Simulation summary

crystal	space group	method	result
Nb₈Ru	I4/mmm	DFT-r2SCAN	unit cell volume 312.7 Å³; number of atoms in the cell 18
gallium arsenide (GaAs)	P6₃/mmc	DFT (LDA)	unit cell volume 73.37 Å³; number of formula units Z 2
GeSiN₂S	C2	r2SCAN+rVV10	unit cell volume (Z = 28) 2045 Å³
Si₄GeC	Pm	PET-MAD-S 1.6 (machine-learned potential)	unit cell volume 198.3 Å³; number of atoms in the cell 12
CsSrAl7Ge	P4mm	PET-OMat-S (machine-learned potential)	unit cell volume (10 atoms) 236.2 Å³
ZrWC2	Pmm2	DFT (LDA)	unit cell volume (4 atoms) 45.90 Å³; volume per atom 11.48 Å³
Sn	Imma	DFT-PBE	unit cell volume 112.7 Å³; number of atoms in the cell 4
HfFeGa	P-62m	DFT-r2SCAN	unit cell volume (9 atoms) 145.1 Å³
Ga3N2P	I-4m2	vdW-DF-cx	unit cell volume (12 atoms) 167.9 Å³; volume per atom 13.99 Å³
BaSrCu₂S₂F₂	P4mm	DFT-PBEsol	unit cell volume (8 atoms) 137.9 Å³
barium nickel fluoride (BaNiF₄)	R3m	DFT-r2SCAN	unit cell volume (hexagonal axes, 54 atoms) 773.8 Å³
RhSnPb	Ima2	DFT-PBEsol	unit cell volume (Z = 4) 245.7 Å³; volume per atom 20.47 Å³
Zr₃Sn	Pm-3m	PET-MAD-S 1.6 (machine-learned potential)	unit cell volume (Z = 1) 88.05 Å³
SrPtZn₁₁	C2/m	DFT-r2SCAN	unit cell volume 416.0 Å³; number of atoms in the cell 26; volume per atom 16.00 Å³
Mo₁₂Al₃Ir	Fm-3	DFT-PBEsol	unit cell volume 960.0 Å³; number of atoms in the cell 64
rock salt germanium selenide	-	TPSS	unit cell volume (Z = 4) 174.2 Å³; volume per atom 21.77 Å³
LiUTe₂	P-3m1	r2SCAN+rVV10	unit cell volume (4 atoms) 115.4 Å³
CsScGeBr6	P312	DFT-PBEsol	unit cell volume 341.4 Å³; number of atoms in the cell 9
Zr₃RuFe₂	P4/mmm	DFT-PBEsol	unit cell volume 95.03 Å³; number of formula units Z 1
cadmium indium sulfide (CdIn₂S₄)	R3m	rev-vdW-DF2	unit cell volume (hexagonal axes, Z = 3) 518.1 Å³
TaNbC2	P-6m2	DFT-PBEsol	unit cell volume (4 atoms) 51.61 Å³
Sc₂Fe	P-1	DFT-r2SCAN	unit cell volume (Z = 2) 119.0 Å³
CdZnSSe	Pm	DFT-r2SCAN	unit cell volume 191.6 Å³; number of atoms in the cell 8; volume per atom 23.95 Å³
CoPtNi₂Si₄	P2₁/m	DFT-PBEsol	unit cell volume (16 atoms) 201.9 Å³